Computed values

With r2SCAN meta-GGA, we obtain for GdNa2Cl5 (Pnma, #62) an ω_max of 274 1/cm, an average phonon frequency ⟨ω⟩ of 136 1/cm, a Debye temp. (from avg. phonon frequency) of 262 K, a width of the widest forbidden frequency range between phonon bands of 0 1/cm, an energy of zero-point lattice vibrations of 25.4 meV/atom and a specific isochoric heat capacity c_v at T = 298 K of 0.502 J g⁻¹ K⁻¹. Calculations on Ga0.1875Al0.8125As/Ga0.8125In0.1875As, strained to GaAs (001) with HSE06 with spin–orbit coupling yield a ΔE_c (Ga0.8125In0.1875As relative to Ga0.1875Al0.8125As) of -0.388 eV, a ΔE_v (Ga0.1875Al0.8125As relative to Ga0.8125In0.1875As) of -0.545 eV, a computed energy gap of Ga0.1875Al0.8125As of 1.967 eV and a computed energy gap of Ga0.8125In0.1875As of 1.035 eV.